DFT results

trigonal Ba₃MgTa₂O₉ (space group P3̄m1, no. 164), based on the r²SCAN-rVV10 crystal structure
functional: DFT (r2SCAN)
remark: of the electrons alone, at long wavelengths
refraction index: 2.07
birefringence δ: 0.0233

tetragonal BaCu₈Zn₄ (space group I4/mmm, no. 139)
functional: DFT (r2SCAN)
absolute value of eQV_zz/h at the zinc nucleus: 11.6 MHz
maximum zinc nuclear quadrupole resonance (NQR) frequency: 3.32 MHz

U2Cm3O10 (space group Cm)
functional: r2SCAN+U
E_above_hull: 14 meV per atom
ρ_calc: 11.35 g/cm^3

trigonal Sr₂MgNiIn₆ (space group P3̄m1, no. 164)
functional: DFT (r2SCAN)
CIELAB lightness L*: 80
redness (a*): 0.00
yellowness (b*): -3
metric chroma C*_ab: 3

tetragonal Sc₃WZn₂ (space group P4/mmm, no. 123)
functional: DFT (PBEsol)
mean density of states in a window of roughly ±0.4 eV centred on E_F: 1.100 states/eV per atom
highest zone-center phonon frequency of the computed cell: 253.7 cm-1

orthorhombic CsBF₄ (space group Pnma, no. 62), Si at the B position
functional: r2SCAN with HSE06 band edges
ε(1+/0) − E_v: 6.85 eV
E_c − ε(1+/0): 3.19 eV
ε(0/1−) − E_v: 7.62 eV
E_c − ε(0/1−): 2.42 eV

B1 LiH(100)/cubic Si(111) interface, fit 2
functional: r2SCAN+rVV10 with HSE06 band edges
valence band lineup (LiH measured from Si): -1.02 eV
conduction band lineup (LiH measured from Si): 1.83 eV

monoclinic NiTiSnS₃ (space group P2₁/m, no. 11)
functional: DFT (r2SCAN)
E_above_hull: 96 meV per atom
cohesive energy: 4.45 eV/atom
ρ_calc: 4.68 g/cm^3
SOC-corrected formation energy: -0.870 eV/atom

NiRhIr (space group C2/m)
functional: DFT (r2SCAN)
modulus of the Ni atomic spin moment with SO coupling: 0.53 Bohr magnetons
modulus of the Rh atomic spin moment with SO coupling: 0.24 Bohr magnetons
total spin magnetization with SOC: 0.83 μB per formula unit

rhombohedral Ti(SO₄)₂ (space group R3, no. 146)
functional: DFT (r2SCAN)
highest longitudinal-optic (LO) polar mode frequency: 1387 cm-1

R-3m RbTbS2(10-14) on P3221 SiO2(10-10)
functional: r2SCAN+rVV10 with HSE06 band edges
remark: 4f levels left out
valence band lineup (RbTbS₂ measured from SiO₂): 4.31 eV
conduction band lineup (RbTbS₂ measured from SiO₂): -0.430 eV

tetragonal BaAlAu₂Zn (space group I4̄m2, no. 119), cell parameters taken from BaMgAu₂Zn
functional: HSE12s+SOC
mean density of states in a window of roughly ±0.2 eV centred on E_F: 0.382 states/eV per atom